First-principles data

We ran DFT (r2SCAN) on tetragonal Hf3Mn2Fe (space group P4/mmm) and found that its computed electronic band gap is 0.00 eV. When BZT (barium zinc tantalum oxide) is calculated with TASK, the computed electronic band gap is 4.58 eV. When Bi2SiO5 (space group Cmc21) is calculated with hybrid DFT (HSE06), the computed electronic band gap is 4.06 eV. When monoclinic CuInMo2O8 (space group C2/c) is calculated with hybrid DFT (HSE06), the computed electronic band gap is 1.20 eV.